Calculations on SrO-SiO₂-Y₂O₃ glass (43.2 mol% SiO₂ and 5.3 mol% Y₂O₃, balance SrO) with a learned potential yield a density of 3.822 g/cm³, a number density of 65.326 atoms/nm³ and a mean coordination of the cations of 5.676.